Task: estimate the r²SCAN with HSE06's shift result for non-crystalline Ge–Sb–Te (14 at.% Ge, 27 at.% Sb and 59 at.% Te) (remark: a learned potential made the glass; this method failed a lab check: Tauc gap, between like materials).
Answer: calculated optical band gap (Tauc) 0.663 eV

Task: estimate the r²SCAN with HSE06's shift result for non-crystalline Ge–Te–Se (21 at.% Ge, 58 at.% Te and 21 at.% Se) (remark: a learned potential made the glass; this method failed a lab check: Tauc gap, between like materials).
Answer: calculated optical band gap (Tauc) 0.786 eV

Q: What does r²SCAN with HSE06's shift give for non-crystalline Si-Y-O-N (cation ratio Si:Y = 78:22, N/(N+O) = 0.33) (remark: a learned potential made the glass)?
A: The calculated optical band gap (Tauc) is 5.194 eV and the optical constant n at 633 nm is 1.807.

Task: estimate the r²SCAN with HSE06's shift result for non-crystalline LaGaWSiOx (La:Ga:W:Si = 47:29:14:10) (remark: a learned potential made the glass).
Answer: calculated optical band gap (Tauc) 4.422 eV and optical constant n at 633 nm 1.968

Task: estimate the r²SCAN with HSE06's shift result for non-crystalline SiZnBOx (Si:Zn:B = 36:34:30) (remark: a learned potential made the glass).
Answer: calculated optical band gap (Tauc) 4.796 eV and optical constant n at 633 nm 1.602

Q: What does r²SCAN with HSE06's shift give for non-crystalline Ga–Ge–Te (18 at.% Ga, 29 at.% Ge and 53 at.% Te) (remark: a learned potential made the glass; this method failed a lab check: Tauc gap, between like materials)?
A: The calculated optical band gap (Tauc) is 0.750 eV.

Task: estimate the r²SCAN with HSE06's shift result for amorphous Al78Hf22 oxide (remark: a learned potential made the glass).
Answer: calculated optical band gap (Tauc) 5.879 eV and optical constant n at 633 nm 1.789

Q: What does r²SCAN with HSE06's shift give for non-crystalline Al-B-Si-O-N (cation ratio Al:B:Si = 61:33:6, N/(N+O) = 0.39) (remark: a learned potential made the glass)?
A: The calculated optical band gap (Tauc) is 4.811 eV and the optical constant n at 633 nm is 1.776.